Formula & Symmetry & Method & Magnetic moment [μB per atom] \\
\hline
NOF$_{3}$ & P6$_{3}$mc, hexagonal & r2SCAN+D4 & 0.00 \\
KAgTe & P6$_{3}$/mmc, hexagonal & r2SCAN+rVV10 & 0.00 \\
Rb$_{2}$Mo$_{3}$As$_{3}$ & P$\bar{6}$m2, hexagonal & r2SCAN+rVV10 & 0.00 \\
ScTa$_{4}$WPt$_{2}$ & P$\bar{4}$m2, tetragonal & DFT (PBE) & 0.00 \\
α-Ti$_{2}$Be$_{17}$ & - & DFT (r2SCAN) & 0.00 \\
La$_{2}$Hf$_{3}$O$_{9}$ & Pmma, orthorhombic & DFT (r2SCAN) & 0.00 \\
CaYbO$_{2}$ & R$\bar{3}$m, rhombohedral & DFT (r2SCAN) & 0.00 \\
YbSnAs & P4/nmm, tetragonal & DFT (PBEsol) & 0.00 \\
La$_{2}$Be$_{2}$GeO$_{7}$ & P$\bar{4}$2$_{1}$m, tetragonal & DFT (r2SCAN) & 0.00 \\
Au$_{2}$ICl$_{3}$ & P3$_{1}$12, trigonal & DFT (r2SCAN) & 0.00 \\
cubic Ag$_{2}$O & - & hybrid DFT (HSE06) & 0.00 \\
MnCr$_{2}$O$_{6}$ & P4$_{2}$/mnm, tetragonal & DFT (r2SCAN) & 0.78 \\